{"formula": "SnSi8C", "sg": "#160", "xc": "HSE06 hybrid DFT", "cell volume (hexagonal axes, Z = 3) [Å³]": 580.5}
{"formula": "TiAcCsS4", "sg": "#11", "xc": "r2SCAN+rVV10", "cell volume (14 atoms) [Å³]": 426.7}
{"formula": "Ni7Nb", "sg": "#187", "xc": "GGA-PBEsol", "cell volume [Å³]": 89.16, "number of atoms in the cell": 8}
{"formula": "CuCaAs", "sg": "#194", "xc": "vdW-DF2", "cell volume (6 atoms) [Å³]": 130.9}